Computed values

Hf₂Pd₉Ga (P4/mmm); r2SCAN; optical dielectric constant (real part, 633 nm): 16; Im(ε) at 633 nm: 37
PdBr₃F (C2/m); r2SCAN; optical dielectric constant (real part, 633 nm): 0.89; Im(ε) at 633 nm: 4.4
SrIrAs (P2₁3); r2SCAN; optical dielectric constant (real part, 633 nm): 9.3; Im(ε) at 633 nm: 14
PdCu₂Au₂ (Cmc2₁); r2SCAN; optical dielectric constant (real part, 633 nm): -8.6; Im(ε) at 633 nm: 16
WMn₂B₄ (Immm); r2SCAN; optical dielectric constant (real part, 633 nm): 1.8; Im(ε) at 633 nm: 22
L12 TiPd₃; r2SCAN; optical dielectric constant (real part, 633 nm): 3.8; Im(ε) at 633 nm: 60
Ba₂FeInO₆ (Fm-3m); r2SCAN+U; optical dielectric constant (real part, 633 nm): 0.99; Im(ε) at 633 nm: 2.5
Ca₂Ag₆Al₃ (R-3c); r2SCAN; optical dielectric constant (real part, 633 nm): -13; Im(ε) at 633 nm: 17
Sc2RuZn (Fm-3m); r2SCAN; optical dielectric constant (real part, 633 nm): 6.1; Im(ε) at 633 nm: 13
SrMgPt (P4/nmm); r2SCAN; optical dielectric constant (real part, 633 nm): -12; Im(ε) at 633 nm: 14
LaNi₂Ge₃ (I4/mmm); r2SCAN; optical dielectric constant (real part, 633 nm): -0.15; Im(ε) at 633 nm: 13
Ca3Ni4Cu2 (C2/m); r2SCAN; optical dielectric constant (real part, 633 nm): -4.9; Im(ε) at 633 nm: 14